First-principles data

r²SCAN+rVV10 predicts that TiAl(101) on Si3N4(10−10) (α-silicon nitride structure) has an equilibrium interface separation d_eq of 1.81 Å.

r²SCAN gives CaBi2O6 in P-31m (-0.5% biaxial strain in the (0001) plane) a lowest optical phonon frequency at Γ (imaginary shown as negative) of 73.94 1/cm.

r²SCAN+SOC predicts that Ca4BiAsO in I4mm has an intrinsic electrical conductivity in the a direction divided by the relaxation time at 600 K of 0.00017 ×10¹⁸ per Ω m s, an intrinsic electrical conductivity in the a direction divided by the relaxation time at 900 K of 0.0093 ×10¹⁸ per Ω m s, a σ_cc/τ at zero doping and T = 600 K of 2.6e-05 ×10¹⁸ per Ω m s and a σ_cc/τ at zero doping and T = 900 K of 0.0014 ×10¹⁸ per Ω m s.

r²SCAN predicts that Ba2(BO3)Br in P-3m1 has a wavenumber shift per unit pressure of the highest-lying mode of 8.8 cm-1/GPa, a Grüneisen parameter of the highest-frequency mode of 0.33, a minimum mode Grüneisen parameter γ_min (ω ≥ 50 cm-1) of -0.04 and a bulk modulus of elasticity of 45 GPa.

r²SCAN+rVV10 gives CrTi2Te6 in P-3m1 a heat of formation of -0.68 eV/atom.

r²SCAN gives YMnPt6 in P4/mmm a heat of formation of -0.76 eV/atom.

r²SCAN+rVV10 gives SiC:H glass (21 at.% Si, 72 at.% C and 7 at.% H, 1.979 g/cc) (remark: a learned potential made the glass; this method failed its lab check; its conductivities tend to be low) an Allen-Feldman thermal conductivity at room temperature of 0.989 W/mK and a 300 K thermal diffusivity of 0.626 mm²/s.

r²SCAN gives BaNiIn2 in Cmcm a shear modulus G of 24.5 GPa, a Young's modulus of 62.7 GPa, a transverse contraction ratio of 0.28, a density of 6.82 g/cm3, a bulk modulus under hydrostatic loading of 44.6 GPa and an A_U of 0.72.

r²SCAN gives Y6C3Te2 in C2/m a bulk modulus B of 77 GPa.

r²SCAN predicts that RuO2 in P42/mnm (at 600 K) has a lattice thermal conductivity of 24 W/mK, a lattice contribution to thermal conductivity in the isotopically pure limit of 25 W/mK, a phonon thermal conductivity κ_ph in grains of size 100 nm of 15 W/mK, a lattice thermal diffusivity of 6.8 mm²/s, a C_V of 3.61 MJ/(m³ K) and a heat-capacity-weighted anharmonic phonon linewidth as a percentage of frequency of 1.2.

r²SCAN+rVV10 with HSE06 band edges gives Pm-3m SrTiO3(100) on Fm-3m LaP(100) a VBM of the film relative to the substrate of -3.07 eV and a CBM of the film relative to the substrate of 0.196 eV.

r²SCAN predicts that ZnAlIrO4 in Imma has a magnetic moment of 0.00 μ_B/atom.

r²SCAN predicts that SiGe4 in R-3m has an average volume per atom of 22.2 Å3/atom.

r²SCAN+rVV10 gives Ag3InGa2Se6 in I-4 (at 300 K) an upper cut-off frequency enclosing 50% of the integrated spectral thermal conductivity κ(ω) of 32 1/cm and an upper cut-off frequency enclosing 90% of the integrated spectral thermal conductivity κ(ω) of 93 1/cm.

HSE gives CaTi2O4 in Pmmn a calculated minimum vertical gap between the valence and conduction bands of 2.21 eV.

r²SCAN predicts that MnPd6Ga2 in C2/m has a number of 4p electrons per gallium atom in filled states of 2.2 and a gallium 4p band centre (filled states only, Fermi level at zero) of -3.80 eV.

r²SCAN+U+rVV10 predicts that CsTiI3 in C2/c has a Bader volume averaged over Cs sites of 41.0 Å3, a Bader volume averaged over Ti sites of 13.4 Å3 and a Bader volume averaged over I sites of 48.2 Å3.

r²SCAN gives Na2ReO3 in P63/mcm a distance to the convex hull of 0.0 meV/atom, an E_coh per atom of 4.88 eV/atom, a density of 5.76 g/cm3 and an energy of formation including the spin-orbit interaction of -1.834 eV/atom.

r²SCAN predicts that Y3Pd2Ag2 in Cmmm has an interband imaginary permittivity ε″ at 3 eV of 9.5 and an interband imaginary permittivity ε″ at 5 eV of 5.9.

r²SCAN gives Mg2AgZn16 in R3m an unscreened Drude ħω_p of 5.67 eV, a lowest bare plasma energy over all polarisations of 5.47 eV, a lowest plasmon frequency of 11.72 eV, a quasi-static Q_LSPR (−ε_1/ε_2) at 633 nm of 0.69, a solar energy absorption of an opaque layer of 21 % and a visible transmittance T_vis at a film thickness of 10 nm of 11 %.

r²SCAN gives BaAu2Si in I-42d a bulk resistivity times mean free path along the axis where the product is largest of 439 ×10⁻¹⁶ Ω m².

MACE-MPA-0 (machine-learned potential) predicts that Ca3Al4Ga2 in P-62m has an average volume per atom of 21.7 Å3/atom.

r²SCAN+rVV10 with HSE06 band edges gives P63/mmc Zr(0001) on I-42d CaGeN2(001) (remark: this method failed a lab check: a barrier's change between two metals on one substrate) an n-type SBH of 1.71 eV and a p-type SBH of 2.30 eV.

r²SCAN gives ScPdCuAu in F-43m a number of 3d electrons per scandium atom in filled states of 1.8, a scandium 3d band centre (filled states only, Fermi level at zero) of -2.94 eV, a number of 4d electrons per palladium atom in filled states of 9.4, a palladium 4d band centre (filled states only, Fermi level at zero) of -3.13 eV, a number of 3d electrons per copper atom in filled states of 9.8 and a copper 3d band centre (filled states only, Fermi level at zero) of -2.49 eV.

HSE gives the (110) surface of BaPdCuGa2 in P4/nmm (6.5 Å film) a DOS within ~0.2 eV of E_F of 0.333 states/eV per atom.

r²SCAN predicts that high-temperature LiBH4 has a largest electronic linear electro-optic coefficient r^el of 0.08 pm/V.

r²SCAN gives Sr5Pd2Au2 in Cmce a DOS at the Fermi level of 0.48 per eV per atom.

DFT-LDA predicts that GaAl3PAs3 in P3m1 has a calculated minimum direct band gap of 1.148 eV.

r²SCAN+rVV10 with HSE06 band edges gives the CuZn(110)–La-terminated La2SiO5(010) (X1 oxyorthosilicate type) interface an n-type SBH of 2.25 eV.

r²SCAN gives BaBAsO5 in P3121 (at 300 K) a cubic anharmonicity of the forces at classical thermal amplitudes as a percentage of the harmonic term of 14.

r²SCAN gives PdPt2Cu9 in P4/mmm a Bader volume averaged over Pd sites of 15.6 Å3, a Bader volume averaged over Pt sites of 17.7 Å3 and a Bader volume averaged over Cu sites of 11.0 Å3.

r²SCAN+rVV10 gives Ca2N in P-3m1 a mean net atomic charge of Ca from Bader analysis of 1.04 e and a mean net atomic charge of N from Bader analysis of -2.07 e.